Simulation summary

We ran r²SCAN on CsSnBi (P-4m2, tetragonal) and found that its shear modulus is 6 GPa and its Young's modulus is 16 GPa. When Nb2PtGa (P4/mmm, tetragonal) is calculated with r²SCAN, the quadrupole coupling size (Ga) is 29.5 MHz and the highest NQR line (Ga) is 14.8 MHz. When MgHfF6 (R-3, rhombohedral) is calculated with r²SCAN, the electron density of states mass is 5.7 m_e, the effective density of conduction states at 300 K is 3.5e+20 per cm³, the distance to the next conduction band is 0.00 eV, the hole mass is 5.8 m_e, the hole density of states mass is 14 m_e and the effective density of valence states at 300 K is 1.4e+21 per cm³. We ran r²SCAN on KNi2S2 (I4/mmm) and found that its wavelength (dip in reflectance) is 400 nm and its reflectance (dip in reflectance) is 8 %. When Y4NiRh (C2/c, monoclinic) is calculated with r²SCAN, the resistivity times mean free path along worst axis is 41.9 ×10⁻¹⁶ Ω m². We ran r²SCAN+rVV10 on Rb3HgGe2Br9 (P-3m1, trigonal) and found that its volume is 32.8 Å³/atom. When the Ba2In5P5(001) surface (Pnma, orthorhombic) (top layer P, then In) is calculated with r²SCAN+rVV10, the calculated gap at face is 0.59 eV. When CdP4O11 (P-1) is calculated with r²SCAN, the electron mass (at 7° from [110]) is 0.55 m_e, the electron mass (at 18° from the normal to the ab plane) is 0.56 m_e and the electron mass (at 17° from [1−10]) is 0.57 m_e. When Ba3Pd7Cu2 (R-3m) is calculated with r²SCAN, the calculated band gap is 0.00 eV. When Rb3HCl2 (P-3m1, trigonal) is calculated with r²SCAN+rVV10, the formation energy is -1.60 eV/atom. We ran r²SCAN + SOC on p-type conduction in B6C (R-3m, rhombohedral) (remark: The undoped crystal's own electrons and holes change the coefficient by 10 μV/K or more up to 10²¹ per cm³ at 300 K, up to 10²¹ at 600 K and up to 10²¹ at 900 K, and the second set's often at heavier doping and lower temperature too. Those values hang on the overlap, and on giving electrons and holes the same relaxation time. r2SCAN can close a real gap) and found that its Seebeck coefficient at 900 K (doping 1e+18 per cm³) is 36 μV/K, its Seebeck coefficient at 900 K (doping 1e+19 per cm³) is 37 μV/K, its Seebeck coefficient at 900 K (doping 1e+20 per cm³) is 42 μV/K and its Seebeck coefficient at 900 K (doping 1e+21 per cm³) is 70 μV/K. When Zn2PbSiSbP3 (P1, triclinic) is calculated with GGA-PBEsol, the volume is 22.9 Å³/atom. We ran r²SCAN+rVV10 on SrBiCuSe3 (P2_1/m, monoclinic) and found that its bulk over shear modulus is 1.93, its longitudinal sound speed is 3.60 km/s, its transverse sound speed is 2.00 km/s, its mean sound speed is 2.22 km/s, its Debye temperature is 223 K and its minimum lattice thermal conductivity is 0.48 W/(m K). We ran DD-RSH-CAM on interstitial Cl in HfSiO4 (I41/amd) and found that its emission width at 300 K (electron capture at charge 0) is 0.88 eV. When Si5C4Ge (I-4) is calculated with GGA-PBEsol, the volume is 12.0 Å³/atom. When RbBe2F5 (C2, monoclinic) is calculated with r²SCAN+D4 (remark: doubtful), the hole mass (harmonic mean over directions) is 4.696 m_e. We ran r²SCAN on Y2ScAuO (P4/mmm, tetragonal) and found that its electrons per atom (filled shells, Y 4d) is 2.1, its band centre from the Fermi level (filled shells, Y 4d) is -2.14 eV, its electrons per atom (filled shells, Sc 3d) is 1.7, its band centre from the Fermi level (filled shells, Sc 3d) is -1.80 eV, its electrons per atom (filled shells, Au 5d) is 9.5 and its band centre from the Fermi level (filled shells, Au 5d) is -4.62 eV. When Ta3Ga2 (P4/mbm, tetragonal) is calculated with r²SCAN, the states at the Fermi level per eV per atom of its element (Ta 5d) is 0.43, the states at the Fermi level per eV per atom of its element (Ga 4s) is 0.004 and the states at the Fermi level per eV per atom of its element (Ga 4p) is 0.070. When Sc2NbO5 (Pbcn, orthorhombic) is calculated with r²SCAN, the formation energy is -3.41 eV/atom. When Au3In (Pm-3m, cubic) is calculated with vdW-DF, the lowest optical phonon at the zone centre (negative if imaginary) is 49.94 cm⁻¹. When the ZrCo2/Si(111) contact is calculated with r²SCAN with HSE06 band edges (remark: this method failed its lab check), the electron barrier is 0.33 eV and the hole barrier is 0.79 eV. We ran r²SCAN+U+rVV10 on K2PbVCl6 (P-1, triclinic) and found that its electron density of states mass is 2.7 m_e, its effective density of conduction states at 300 K is 1.1e+20 per cm³, its distance to the next conduction band of its spin is 0.00 eV, its hole mass is 15 m_e, its hole density of states mass is 12 m_e and its effective density of valence states at 300 K is 1e+21 per cm³. We ran r²SCAN shifted to the HSE06 gap on cupric oxide (CuO) (P4_2/mmc, tetragonal) and found that its refractive index at 589 nm (across c) is 2.61 and its refractive index at 589 nm (along c) is 3.02. Measurements on CuO (C2/c) find a refractive index of 2.63 (at 589 nm, 298 K). We ran r²SCAN+rVV10 on 12R-lead iodide and found that its electron mass (in the ab plane) is 0.27 m_e and its electron mass (along c) is 2.1 m_e. We ran r²SCAN+rVV10 with HSE06 band edges on a film of tetragonal CdGeAs2(110) on tetragonal InGaAs2(112) [zincblende (110)], fit 2 (remark: not checked against measurements) and found that its valence offset (film less substrate) is -0.03 eV and its conduction offset (film less substrate) is -0.13 eV. When CoIr6B3 (P2_1/m, monoclinic) is calculated with r²SCAN, the resistivity times mean free path along worst axis is 69.6 ×10⁻¹⁶ Ω m² and the spin polarisation of current is 10 %. We ran r²SCAN on Ca3Pu2ZrN6 (C2/m, monoclinic) and found that its volume is 14.5 Å³/atom. We ran r²SCAN on Hf2PdZnGe2 (Pmc2_1, orthorhombic) and found that its absorption of a small sphere in water (400 to 700 nm) is 13 μm²/μm³ and its absorption of a small sphere in water (700 to 1350 nm) is 5.0 μm²/μm³. When rock-salt LuBi (Fm-3m) is calculated with r²SCAN + SOC (remark: The undoped crystal's own electrons and holes change the coefficient by 10 μV/K or more up to 10²¹ per cm³ at 300 K, up to 10²¹ at 600 K and up to 10²¹ at 900 K, and the second set's often at heavier doping and lower temperature too. Those values, of which some even have their sign reversed, hang on the overlap, and on giving electrons and holes the same relaxation time. r2SCAN can close a real gap. HSE06 gives these bands no gap), the undoped Seebeck coefficient (300 K) is -6 μV/K, the undoped Seebeck coefficient (600 K) is -12 μV/K and the undoped Seebeck coefficient (900 K) is -18 μV/K. We ran r²SCAN on Pd4AgZn5 (P4/mmm, tetragonal) and found that its permittivity at 633 nm (ε1) is -9.9 and its permittivity at 633 nm (ε2) is 7.5. When LiLuPt3Be13 (Imm2, orthorhombic) is calculated with r²SCAN, the net magnetic moment is 0.00 μB/atom. We ran r²SCAN on Nb4Mo3Rh (Pmmm, orthorhombic) and found that its states at the Fermi level is 0.65 per eV per atom.